DFT results

Within r2SCAN+rVV10 with HSE06 band edges, a film of tetragonal LaOF(001) on cubic BaSe(100) is found to have a ΔE_v (LaOF relative to BaSe) of -2.22 eV and a ΔE_c (LaOF relative to BaSe) of 1.50 eV.
Within HLE17, PbGe4SeTe4 [I4/mmm] (remark: doubtful) is found to have a directional harmonic mean hole mass ⟨1/m_h*⟩⁻¹ of 0.100 m₀.
Within r2SCAN+rVV10, beta-C2H2CaO4 is found to have a basal-plane hole effective mass of 9.9 m₀ and a m_h* along c of 8.1 m₀.
Within MACE-MPA-0 (machine-learned potential), KAuSe [P4/nmm] is found to have a formation energy per atom of -0.51 eV atom⁻¹.